Calculated properties

r2SCAN predicts that AgF6YZn [P-31c] has an abs(CQ) for Zn of 4.30 MHz, a highest NQR transition frequency for Zn of 1.29 MHz, a Vzz(F) of 4.51 ×10²¹ V/m² and an asymmetry parameter of the electric field gradient at F of 0.94.
r2SCAN+rVV10 gives LaPu2Se6Tl3 [C2/m] a convex hull distance ΔE_hull of 0.0 meV per atom, a cohesive energy per atom of 4.39 eV per atom, a mass density of 7.78 g/cc and a DFT+SOC formation energy of -1.427 eV per atom.
r2SCAN gives Pd5Cu6Zn [Immm] a Fermi-level density of states of 0.31 per eV per atom.
r2SCAN+U shifted to the HSE06 gap predicts that AgNi2RuO6 [R3] has a refractive index perpendicular to the c axis at 589 nm of 2.99 and a refractive index nc at 589 nm of 3.12.
r2SCAN+rVV10 with HSE06 band edges predicts that Si vacancy in Cd2GeSiAs4 [I-4] (in the growth that favours it most) (remark: further charges may be stable) has an E_f(q = -4, EF = E_VBM) of 5.68 eV.
r2SCAN+rVV10 gives R-3m MoB2(10-14) on Imma SiB3(110) (remark: this method failed a lab check: work of separation) a work per unit area to separate the interface into two free surfaces of 3.06 J/m^2.
r2SCAN with HSE06 band edges gives a Na-for-K substitution (Na_K) in alpha-F2HK an unpaired electron number in the q = +1 state of 1 and an unpaired electron number in the q = 0 state of 0.00.
r2SCAN+rVV10 gives GeSe6Sn2 [P-3m1] a volume of 25 A^3/atom.